| Crystal | Space group | Functional | Cell volume [Å³] | Number of atoms in the cell |
|---|---|---|---|---|
| Ag10InSn | C2/m | HSE06 hybrid DFT | 443.9 | 24 |